Calculations on LiFeSi4O10 (P2/c) with r²SCAN+U (remark: the magnetic order is undecided) yield a total spin moment per formula unit of 5.00 μB.
Calculations on MgRhCuCdSb$_{2}$ (Cc) with r²SCAN+rVV10 yield a magnetic moment per formula unit of 0.00 μB.
Calculations on KPtGa$_{2}$ (P$\bar{3}$m1) with r²SCAN+rVV10 yield a total spin moment per formula unit of 0.00 μB.
Calculations on V2Ga5 (P4/mbm) with r2SCAN meta-GGA yield a total spin moment of 0.00 μB per formula unit.
Calculations on Mn3Fe6Ga3Ge2 (Pmmm) with r2SCAN meta-GGA (remark: the magnetic order is undecided) yield a magnetic moment per formula unit of 21.16 μB.
With r2SCAN meta-GGA, we obtain for Na$_{2}$Cr$_{3}$Hf$_{4}$Si$_{3}$O$_{24}$ (P1) a magnetic moment of 0.00 μB per formula unit.
Calculations on NiAgIr$_{6}$ (P4/mmm) with HSE12s (remark: doubtful: the run may have ended in a false, metastable or unconverged electronic or spin state; another spin order may be lower) yield a magnetic moment of 5.95 μB/formula unit.
With r2SCAN meta-GGA, we obtain for Sr$_{4}$Ta$_{25}$O$_{40}$ (P2/m) a magnetic moment per formula unit of 0.00 μB.